Computed values

Q: What does r2SCAN give for FePdPt₂ in R3m, rhombohedral?
A: The cell volume (hexagonal axes) is 175.2 Å³, the number of atoms in the cell is 12 and the volume per atom is 14.60 Å³.

Q: What does SevenNet-l3i5 (machine-learned potential) give for Ba₃SrO₄ in Pm3̄m, cubic?
A: The unit cell volume is 168.8 Å³ and the number of formula units Z is 1.

Q: What does rev-vdW-DF2 give for GeSn₂C₂ in R3m, rhombohedral?
A: The unit-cell volume (hexagonal axes) is 521.4 Å³ and the number of atoms in the cell is 30.

Q: What does r2SCAN give for Ca₂YN₂ in R3̄m, rhombohedral?
A: The cell volume V (hexagonal axes, 15 atoms) is 299.7 Å³ and the volume per atom is 19.98 Å³.